First-principles data

1. Ni₂FeV₃(PO₄)₆ (space group P1): r2SCAN+U shifted to the HSE06 gap calculated absorption onset relative to the band gap 0.00 eV, photon energy hν at the 10 per micron onset of direct absorption 1.74 eV, direct absorption coefficient at 589 nm 0.61 per μm, maximum theoretical PV efficiency for a 0.5-micrometer-thick absorber (direct absorption only) 17.2 %
2. Sr₅Bi₂Te₂S₆ (space group P-3m1): r2SCAN+rVV10 shifted to the HSE06 gap calculated absorption onset relative to the band gap 0.37 eV, photon energy hν at the 10 per micron onset of direct absorption 2.37 eV, direct absorption coefficient at 589 nm 1.7 per μm, maximum theoretical PV efficiency for a 0.5-micrometer-thick absorber (direct absorption only) 21.2 %